Computed values

When Na2BeGeCl6 (space group R3) is calculated with HSE06, the unit cell volume (hexagonal axes, Z = 3) is 790.9 Å³ and the volume per atom is 26.36 Å³.
We ran PET-OMat-S (machine-learned potential) on Au₄GaPb (space group R3, #146) and found that its unit cell volume (hexagonal axes, 18 atoms) is 373.2 Å³.
We ran r2SCAN+rVV10 on Nb₂WO₇F (space group Cmmm, #65) and found that its volume of the conventional unit cell (22 atoms) is 260.0 Å³.
We ran HISS on TaVMo₂ (space group Cmmm, #65) and found that its unit cell volume (8 atoms) is 122.9 Å³.